{"formula": "Co4Pt3Ni", "sg": "Immm", "xc": "DFT (PBEsol)", "volume of the conventional unit cell (16 atoms) [Å³]": 196.8}
{"formula": "CoPS3", "sg": "C2/m, no. 12", "xc": "r2SCAN+rVV10", "unit-cell volume (20 atoms) [Å³]": 348.4, "volume per atom [Å³]": 17.42}
{"formula": "scheelite SrWO4", "sg": "I41/a", "xc": "DFT (r2SCAN)", "volume of the conventional unit cell (Z = 4) [Å³]": 354.0}
{"formula": "intermetallic InAuNiSn", "sg": "P3m1, no. 156", "xc": "MACE-MPA-0 (machine-learned potential)", "unit-cell volume [Å³]": 81.42, "number of formula units Z": 1, "volume per atom [Å³]": 20.36}
{"formula": "intermetallic K4AuInSn3", "sg": "Cc, no. 9", "xc": "DFT (PBE)", "unit-cell volume [Å³]": 1346, "number of atoms in the cell": 36, "volume per atom [Å³]": 37.39}
{"formula": "AlBiIn3P3", "sg": "R3m, no. 160", "xc": "PET-OMAD-S (machine-learned potential)", "unit cell volume (hexagonal axes, 24 atoms) [Å³]": 639.9, "volume per atom [Å³]": 26.66}
{"formula": "intermetallic Pd7Sn3", "sg": "C2/m, no. 12", "xc": "hybrid DFT (HSE06)", "unit cell volume (Z = 2) [Å³]": 329.8}
{"formula": "titanium tantalum silicide (TiTaSi4)", "sg": "Amm2, no. 38", "xc": "PET-MAD-S 1.6 (machine-learned potential)", "volume of the unit cell (Z = 2) [Å³]": 171.5}
{"formula": "BaCuO2", "sg": "Cmmm", "xc": "hybrid DFT (HSE06)", "volume of the conventional unit cell [Å³]": 243.9, "number of formula units Z": 4}
{"formula": "Pb5Se4Te", "sg": "R3m, no. 160", "xc": "DFT (r2SCAN)", "cell volume V (hexagonal axes) [Å³]": 1011, "number of atoms in the cell": 30}
{"formula": "intermetallic HfPdNiCu", "sg": "Pmmm, no. 47", "xc": "r2SCAN+rVV10", "volume of the conventional unit cell [Å³]": 56.44, "number of atoms in the cell": 4, "volume per atom [Å³]": 14.11}
{"formula": "calcium magnesium sulfide (Ca2MgS3)", "sg": "Immm, no. 71", "xc": "DFT (r2SCAN)", "cell volume V (12 atoms) [Å³]": 255.7}
{"formula": "lead zinc fluoride (Pb2ZnF6)", "sg": "Aea2, no. 41", "xc": "r2SCAN+rVV10", "unit-cell volume [Å³]": 495.7, "number of atoms in the cell": 36}
{"formula": "intermetallic BaAgBi3", "sg": "I4mm, no. 107", "xc": "DFT (r2SCAN)", "conventional cell volume [Å³]": 337.1, "number of formula units Z": 2}
{"formula": "As4BaH4Sr3", "sg": "Imm2, no. 44", "xc": "rev-vdW-DF2", "unit cell volume (24 atoms) [Å³]": 595.2}
{"formula": "C5GeSi2", "sg": "Cm, no. 8", "xc": "DFT (r2SCAN)", "conventional cell volume (Z = 2) [Å³]": 151.9}
{"formula": "bismuth iron tantalum oxide (BiFeTaO6)", "sg": "P42nm, no. 102", "xc": "r2SCAN+U", "conventional cell volume (Z = 2) [Å³]": 223.2, "volume per atom [Å³]": 12.40}
{"formula": "intermetallic FePt", "sg": "R-3m, no. 166", "xc": "rMS-RPBEl", "unit cell volume (hexagonal axes, Z = 3) [Å³]": 82.59}
{"formula": "intermetallic HfCrPt4", "sg": "Pmmm, no. 47", "xc": "hybrid DFT (HSE06)", "remark": "not the ground state; doubtful", "cell volume [Å³]": 95.74, "number of formula units Z": 1}
{"formula": "GeMg2SiSr2", "sg": "Pmc21, no. 26", "xc": "DFT (PBEsol)", "unit cell volume [Å³]": 298.9, "number of formula units Z": 2}
{"formula": "intermetallic PdAu2CuIn2", "sg": "P3m1, no. 156", "xc": "PET-OMat-S (machine-learned potential)", "unit-cell volume [Å³]": 107.6, "number of atoms in the cell": 6, "volume per atom [Å³]": 17.93}
{"formula": "intermetallic MoRu", "sg": "P4/mmm, no. 123", "xc": "RPBE", "cell volume (2 atoms) [Å³]": 30.11}
{"formula": "InGaAlAs3", "sg": "Cc", "xc": "DFT (PBEsol)", "volume of the unit cell (Z = 4) [Å³]": 585.4}
{"formula": "Cd4S3Te", "sg": "C2/m", "xc": "DFT (r2SCAN)", "volume of the unit cell [Å³]": 358.5, "number of atoms in the cell": 16}
{"formula": "lanthanum palladium germanide (La4PdGe2)", "sg": "I-42d, no. 122", "xc": "DFT (r2SCAN)", "conventional cell volume (Z = 4) [Å³]": 810.9, "volume per atom [Å³]": 28.96}
{"formula": "sodium plutonium sulfide (NaPuS2)", "sg": "R-3m, no. 166", "xc": "DFT (r2SCAN)", "volume of the unit cell (hexagonal axes, 12 atoms) [Å³]": 286.7}
{"formula": "intermetallic Sr2Mg5Ag5", "sg": "Pmmm, no. 47", "xc": "DFT (PBEsol)", "unit cell volume (12 atoms) [Å³]": 273.6}
{"formula": "Cd3Se2Te", "sg": "P3m1, no. 156", "xc": "OFR2", "unit cell volume [Å³]": 181.0, "number of atoms in the cell": 6, "volume per atom [Å³]": 30.16}
{"formula": "Ca3Y2LuRh6", "sg": "Cmmm", "xc": "PET-OMAD-S (machine-learned potential)", "cell volume [Å³]": 458.2, "number of formula units Z": 2}
{"formula": "intermetallic LuHf3Pd4", "sg": "Cm, no. 8", "xc": "DFT (r2SCAN)", "unit cell volume (Z = 2) [Å³]": 303.3, "volume per atom [Å³]": 18.96}
{"formula": "platinum gold telluride (Pt2AuTe3)", "sg": "P-3m1, no. 164", "xc": "DFT (r2SCAN)", "unit cell volume [Å³]": 284.5, "number of atoms in the cell": 12}
{"formula": "BaAg2Ga5", "sg": "Immm", "xc": "DFT (r2SCAN)", "cell volume (16 atoms) [Å³]": 337.3, "volume per atom [Å³]": 21.08}